Simulation summary

r2SCAN+rVV10 gives amorphous Si0.49Y0.3Al0.21O1.313N0.288 (remark: a learned potential made the glass) a Cahill-Pohl lower limit to the thermal conductivity at room temperature of 1.1 W/(m K), a Cahill minimum lattice thermal conductivity κ_min at high temperature of 1.4 W/(m K), a vL of 6.33 km s⁻¹ and a S-wave velocity of 3.49 km s⁻¹.

r2SCAN+rVV10 gives amorphous (Ga2O3)0.274(MgO)0.43(In2O3)0.207(SnO2)0.089 (remark: a learned potential made the glass) a Cahill-Pohl lower limit to the thermal conductivity at room temperature of 1.0 W/(m K), a Cahill minimum lattice thermal conductivity κ_min at high temperature of 1.2 W/(m K), a vL of 5.57 km s⁻¹ and a S-wave velocity of 2.87 km s⁻¹.

r2SCAN+rVV10 gives amorphous Si60La24B16 oxide (remark: a learned potential made the glass) a Cahill-Pohl lower limit to the thermal conductivity at room temperature of 0.88 W/(m K), a Cahill minimum lattice thermal conductivity κ_min at high temperature of 0.97 W/(m K), a vL of 4.83 km s⁻¹ and a S-wave velocity of 2.67 km s⁻¹.

r2SCAN+rVV10 gives amorphous (SnO2)0.395(Ga2O3)0.163(ZnO)0.302(SiO2)0.14 (remark: a learned potential made the glass) a Cahill-Pohl lower limit to the thermal conductivity at room temperature of 0.97 W/(m K), a Cahill minimum lattice thermal conductivity κ_min at high temperature of 1.1 W/(m K), a vL of 5.24 km s⁻¹ and a S-wave velocity of 2.66 km s⁻¹.